Li4NdTm3Se8 (space group R-3m, rhombohedral); r2SCAN; electron effective mass m_n* (density of states): 0.92 mₑ; N_c at 300 K: 2.2e+19 per cm³; gap to the next-higher conduction band: 0.00 eV; effective hole mass: 0.78 mₑ; m*_DOS,h: 2.2 mₑ; VB effective density of states at 300 K: 8.2e+19 per cm³
MnInAlSe4 (space group I-4, tetragonal); r2SCAN+rVV10; electron effective mass m_n* (density of states): 0.32 mₑ; N_c at 300 K: 4.5e+18 per cm³; energy difference from the first conduction band to the next with the same spin: 0.59 eV; effective hole mass: 2.7 mₑ; m*_DOS,h: 3.3 mₑ; VB effective density of states at 300 K: 1.5e+20 per cm³
InPaGe2O8 (space group I-4m2); r2SCAN; electron effective mass m_n* (density of states): 5.2 mₑ; N_c at 300 K: 3e+20 per cm³; gap to the next-higher conduction band: 0.11 eV; effective hole mass: 2.5 mₑ; m*_DOS,h: 7.3 mₑ; VB effective density of states at 300 K: 4.9e+20 per cm³
K2TiI2Br4 (space group C2/m); r2SCAN+rVV10; electron effective mass m_n* (density of states): 6.8 mₑ; N_c at 300 K: 4.5e+20 per cm³; gap to the next-higher conduction band: 0.00 eV; effective hole mass: 1.9 mₑ; m*_DOS,h: 4.7 mₑ; VB effective density of states at 300 K: 2.5e+20 per cm³
Pr2ScRhO6 (space group P21/c); r2SCAN; electron effective mass m_n* (density of states): 2.0 mₑ; N_c at 300 K: 7.3e+19 per cm³; gap to the next-higher conduction band: 0.00 eV; effective hole mass: 3.9 mₑ; m*_DOS,h: 7.5 mₑ; VB effective density of states at 300 K: 5.1e+20 per cm³
β′-lithium zirconium phosphate; r2SCAN; electron effective mass m_n* (density of states): 12 mₑ; N_c at 300 K: 1e+21 per cm³; gap to the next-higher conduction band: 0.00 eV; effective hole mass: 9.3 mₑ; m*_DOS,h: 6.0 mₑ; VB effective density of states at 300 K: 3.6e+20 per cm³
C17H15ClCuN2O2 (space group P-1, triclinic); r2SCAN+rVV10; electron effective mass m_n* (density of states): 17 mₑ; N_c at 300 K: 1.7e+21 per cm³; energy difference from the first conduction band to the next with the same spin: 0.28 eV; effective hole mass: 4.0 mₑ; m*_DOS,h: 5.8 mₑ; VB effective density of states at 300 K: 3.5e+20 per cm³
C19H15OP (space group P-1, triclinic); r2SCAN+rVV10; electron effective mass m_n* (density of states): 7.8 mₑ; N_c at 300 K: 5.5e+20 per cm³; gap to the next-higher conduction band: 0.04 eV; effective hole mass: 22 mₑ; m*_DOS,h: 9.4 mₑ; VB effective density of states at 300 K: 7.2e+20 per cm³
Ag2VO3F (space group P21/c); r2SCAN; electron effective mass m_n* (density of states): 9.8 mₑ; N_c at 300 K: 7.8e+20 per cm³; gap to the next-higher conduction band: 0.00 eV; effective hole mass: 3.5 mₑ; m*_DOS,h: 3.5 mₑ; VB effective density of states at 300 K: 1.6e+20 per cm³
hexagonal lanthanum hydroxide; r2SCAN; electron effective mass m_n* (density of states): 0.63 mₑ; N_c at 300 K: 1.3e+19 per cm³; gap to the next-higher conduction band: 1.13 eV; effective hole mass: 1.3 mₑ; m*_DOS,h: 1.4 mₑ; VB effective density of states at 300 K: 4.3e+19 per cm³
Sr6S5 (space group C2/m); r2SCAN+rVV10; electron effective mass m_n* (density of states): 1.3 mₑ; N_c at 300 K: 3.7e+19 per cm³; gap to the next-higher conduction band: 0.52 eV; effective hole mass: 4.0 mₑ; m*_DOS,h: 8.4 mₑ; VB effective density of states at 300 K: 6.1e+20 per cm³
BaAu2GeTe2Se2 (space group C2, monoclinic); r2SCAN+rVV10; electron effective mass m_n* (density of states): 0.94 mₑ; N_c at 300 K: 2.3e+19 per cm³; gap to the next-higher conduction band: 1.60 eV; effective hole mass: 0.76 mₑ; m*_DOS,h: 1.3 mₑ; VB effective density of states at 300 K: 3.7e+19 per cm³
Ba3In2O6 (space group I4/mmm); r2SCAN; electron effective mass m_n* (density of states): 0.41 mₑ; N_c at 300 K: 6.5e+18 per cm³; gap to the next-higher conduction band: 1.56 eV; effective hole mass: 1.0 mₑ; m*_DOS,h: 2.3 mₑ; VB effective density of states at 300 K: 8.5e+19 per cm³
CsAuUTe3 (space group Cmcm); r2SCAN+rVV10; electron effective mass m_n* (density of states): 3.4 mₑ; N_c at 300 K: 1.6e+20 per cm³; energy difference from the first conduction band to the next with the same spin: 0.14 eV; effective hole mass: 4.8 mₑ; m*_DOS,h: 7.1 mₑ; VB effective density of states at 300 K: 4.8e+20 per cm³
BaHo2S4 (space group Pnma, orthorhombic); r2SCAN+rVV10; electron effective mass m_n* (density of states): 0.55 mₑ; N_c at 300 K: 1e+19 per cm³; gap to the next-higher conduction band: 0.31 eV; effective hole mass: 0.98 mₑ; m*_DOS,h: 1.4 mₑ; VB effective density of states at 300 K: 4e+19 per cm³
CsHgVBr6 (space group C2, monoclinic); r2SCAN+U+rVV10; electron effective mass m_n* (density of states): 7.1 mₑ; N_c at 300 K: 4.8e+20 per cm³; energy difference from the first conduction band to the next with the same spin: 1.10 eV; effective hole mass: 16 mₑ; m*_DOS,h: 9.9 mₑ; VB effective density of states at 300 K: 7.9e+20 per cm³